Computed values

BiPSTe2 (space group R3m) | PBE+D3(BJ) (remark: without LO-TO splitting) | maximum zone-center phonon frequency (no LO-TO splitting) 279 cm^-1
Ni5V2O10 (space group C2/m) | r²SCAN+rVV10 | net magnetization 0.00 μ_B/atom